{"formula": "silicon", "case": "antimony substitutional", "xc": "HSE06", "remark": "shallow levels aren't counted", "q (only stable state) [e]": 1}
{"formula": "gallium nitride", "case": "lithium interstitial defect adjacent to a scandium-on-gallium substitution", "xc": "HSE06", "remark": "shallow levels aren't counted", "q (only stable state) [e]": 1}
{"formula": "rutile tin dioxide", "sg": "P4_2/mnm", "case": "hydrogen interstitial defect adjacent to a hydrogen interstitial defect", "xc": "HSE06", "remark": "shallow levels aren't counted", "q (only stable state) [e]": 2}
{"formula": "bixbyite indium(III) oxide", "case": "hafnium-on-indium substitution adjacent to a hafnium-on-indium substitution", "xc": "HSE06", "remark": "shallow levels aren't counted", "q (only stable state) [e]": 2}